Simulation summary

Crystal, Symmetry, Case, Theory, Average distance from each atom to its closest neighbor [Å], Film thickness t from the outermost nuclear positions [Å], Shortest nearest-neighbor distance [Å]
MgZnO2, I41/amd, "(001) surface, 10.6 Å film", r²SCAN, 2.095, 8.613, 2.069